Q: What does r2SCAN+rVV10 with HSE06 band edges give for C2/m AlNbO4(110) on Pm-3m LaAlO3(110)?
A: The valence-band offset (AlNbO₄ minus LaAlO₃) is -0.34 eV and the conduction-band offset (AlNbO₄ minus LaAlO₃) is -0.09 eV.

Q: What does r2SCAN+rVV10 with dielectric-dependent hybrid r2SCAN band edges give for Pnma LaScO3(001) on Pm-3m BaSnO3(110) (remark: this method missed its lab check)?
A: The valence-band offset (LaScO₃ minus BaSnO₃) is 0.57 eV.

Task: estimate the r2SCAN+rVV10 with HSE06 band edges result for orthorhombic LaYO₃(110) deposited on 6H SiC(0001)B.
Answer: valence-band offset (LaYO₃ minus SiC) -2.61 eV and conduction-band offset (LaYO₃ minus SiC) 0.83 eV

Q: What does r2SCAN+rVV10 with HSE06 band edges give for tetragonal AgInSe₂(101) deposited on monoclinic Bi₂Se₃O₁₀(100)?
A: The valence-band offset (AgInSe₂ minus Bi₂Se₃O₁₀) is 3.57 eV.

Q: What does r2SCAN+rVV10 with HSE06 band edges give for hexagonal MoSe₂(0001) deposited on cubic GeTe(111)?
A: The valence-band offset (MoSe₂ minus GeTe) is -0.824 eV and the conduction-band offset (MoSe₂ minus GeTe) is 0.295 eV.

Task: estimate the r2SCAN+rVV10 with HSE06 band edges result for Fd-3m Si(110) on R-3m TlBiS2(01-12), fit 2.
Answer: valence-band offset (Si minus TlBiS₂) 0.173 eV and conduction-band offset (Si minus TlBiS₂) 0.892 eV

Q: What does r2SCAN+rVV10 with HSE06 band edges give for orthorhombic LaFeO₃(100) deposited on cubic GaAs(110)?
A: The valence-band offset (LaFeO₃ minus GaAs) is -2.70 eV and the conduction-band offset (LaFeO₃ minus GaAs) is -0.349 eV.

Q: What does r2SCAN+rVV10 with HSE06 band edges give for I-42d CuGaSe2(110) on F-43m YPtSb(110)?
A: The valence-band offset (CuGaSe₂ minus YPtSb) is -0.90 eV and the conduction-band offset (CuGaSe₂ minus YPtSb) is -0.17 eV.

Q: What does r2SCAN+rVV10 with dielectric-dependent hybrid r2SCAN band edges give for tetragonal AgGaSe₂(110) deposited on tetragonal AlInP₂(100) [zincblende (110)], fit 2 (remark: this method missed its lab check)?
A: The valence-band offset (AgGaSe₂ minus AlInP₂) is 0.04 eV and the conduction-band offset (AgGaSe₂ minus AlInP₂) is -0.73 eV.

Q: What does r2SCAN+rVV10 with HSE06 band edges give for tetragonal InGaAs₂(100) [zincblende (110)] deposited on orthorhombic BaMgF₄(010)?
A: The valence-band offset (InGaAs₂ minus BaMgF₄) is 6.16 eV and the conduction-band offset (InGaAs₂ minus BaMgF₄) is -2.74 eV.

Q: What does r2SCAN+rVV10 with HSE06 band edges give for trigonal Sm₂O₂S(0001) deposited on tetragonal CuGaSe₂(101) (remark: 4f levels left out)?
A: The valence-band offset (Sm₂O₂S minus CuGaSe₂) is -1.21 eV and the conduction-band offset (Sm₂O₂S minus CuGaSe₂) is 1.35 eV.

Task: estimate the r2SCAN+rVV10 with HSE06 band edges result for orthorhombic GdScO₃(110) deposited on 4H SiC(11-20) (remark: 4f levels left out).
Answer: valence-band offset (GdScO₃ minus SiC) -2.69 eV and conduction-band offset (GdScO₃ minus SiC) 0.456 eV